Q: What does DFT (PBE) give for In₃Ga₃Te₅Se (Pm, monoclinic)?
A: The average distance between Te and its 6 nearest neighbours is 3.045 angstrom and the average distance between Se and its 6 nearest neighbours is 2.967 angstrom.